Q: What does r2SCAN meta-GGA give for monoclinic K₂FeO₃ [C2/c, #15]?
A: The mean spins with what they induce (Fe) is 3.86 μB.

Task: estimate the r²SCAN+U and HSE06 result for tetragonal Sr₄MnF₁₀ [I4/m, #87].
Answer: static dielectric constant 8.7

Q: What does r2SCAN meta-GGA give for orthorhombic Y₂PtAu₃ [Pmm2, #25]?
A: The nearest neighbours (Au–Au) is 2.66 Å, the nearest neighbours (Pt–Au) is 2.68 Å, the nearest neighbours (Y–Pt) is 2.94 Å and the nearest neighbours (Y–Au) is 3.02 Å.

Task: estimate the r2SCAN meta-GGA result for monoclinic Zr₈Te₂S [C2/m, #12].
Answer: plasma frequency 2.40 eV, rms Fermi velocity 2.79 ×10⁵ m/s, resistivity times mean free path 26.3 ×10⁻¹⁶ Ω m², lowest plasma frequency 1.90 eV, highest plasma frequency 2.73 eV and resistivity times mean free path along best axis 21.7 ×10⁻¹⁶ Ω m²

Task: estimate the r2SCAN meta-GGA result for a (001) slab of monoclinic In₃₂Sn₂Bi₃₀O [Pm, #6].
Answer: adsorption energy of whole H2O in r2SCAN -0.18 eV

Q: What does r2SCAN meta-GGA give for tetragonal Pt₅Sn₂ [P4/mmm, #123]?
A: The electrons per atom (filled shells, Pt 5d) is 9.1, the band centre from the Fermi level (filled shells, Pt 5d) is -3.31 eV, the electrons per atom (filled shells, Sn 5s) is 1.4, the band centre from the Fermi level (filled shells, Sn 5s) is -8.45 eV, the electrons per atom (filled shells, Sn 5p) is 2.6 and the band centre from the Fermi level (filled shells, Sn 5p) is -4.61 eV.

Q: What does r²SCAN shifted to the HSE06 gap give for monoclinic HoWO₄Cl [C2/m, #12] (remark: 4f levels left out)?
A: The onset of direct absorption at 1 per μm is 5.13 eV, the calculated onset above band gap is 0.67 eV, the onset of direct absorption at 10 per μm is 5.81 eV, the direct absorption at 589 nm is 0.00 per μm and the efficiency of an ideal solar cell 0.5 μm thick by direct absorption is 0.0 %.

Q: What does PET-OMat-S (machine-learned potential) give for cubic W₃Pd [Pm3̄n, #223]?
A: The bulk modulus is 259 GPa.